- Mg4AuIn (I422): AM05+SOC calculated band gap 0.00 eV
- In4Ga4Sn (I4/mmm): r2SCAN meta-GGA unscreened Drude plasma energy 9.71 eV, minimum principal-axis bare plasma energy ħω_p,min 9.60 eV, position of the lowest plasmon resonance 12.22 eV, Q_LSP (−ε′/ε″) at 633 nm 2.3, solar absorptance of an opaque sample 11 %, luminous transmittance of a 10 nm thick film 11 %
- CrMn2Rh (P4/mmm): r2SCAN meta-GGA EFG tensor eigenvalue Vzz for Cr 2.08 ×10²¹ V/m², quadrupole asymmetry parameter for chromium 0.00, Cr quadrupolar coupling constant CQ (absolute value) 7.56 MHz, highest pure quadrupole resonance frequency of chromium 3.78 MHz, EFG tensor eigenvalue Vzz for Mn 3.76 ×10²¹ V/m², quadrupole asymmetry parameter for manganese 0.61
- ordered Si0.5Ge0.5 (P63mc), ε_biax = +0.5% in the (10-10) plane: DFT (PBEsol) mean atomic volume 21.4 Å³ per atom
- tetragonal thallium indium ditelluride (I4/mcm), r2SCAN+rVV10 optimized structure: G0W0@PBE calculated direct band gap 1.22 eV
- CdSiAsP (Cc), Nb(Si): r²SCAN with HSE06 band edges number of unpaired electrons in the +1 charge state 0.00, number of unpaired electrons in the 0 charge state 1, number of unpaired electrons in the -1 charge state 2
- ordered Rb0.5Na0.5NO3 (I-42d): G0W0@r²SCAN G0W0-corrected r2SCAN minimum direct band gap 8.32 eV, energy difference between the lowest direct and fundamental quasiparticle gaps (G₀W₀, r²SCAN starting point) 0.00 eV
- Sc4Pd2CuAu (R-3m): r2SCAN meta-GGA bulk modulus 113 GPa
- NiCoCr4S8 (F-43m), (110) face, terminated by 2 S, with 2 Cr beneath and, on the other side, NiCoCr2S4-terminated, with 2 S beneath: r2SCAN meta-GGA average surface energy of the two slab faces 1.03 J m⁻², average of the principal surface stresses (mean of both faces, tension positive) 0.3 N/m
- Ca2YAu3 (Cmmm), (010) face, 22.8 Å thick layer: v2-sregTM vacuum work function 3.08 eV
- kesterite Cu2ZnSnSe4 (I-4), Te substituting for Cu (site 1 of 2), 1 in 8: r2SCAN meta-GGA substitution energy E_sub 2.51 eV
- La6NiTe5 (C2/m): r²SCAN+rVV10 calculated Eg^SOC 0.00 eV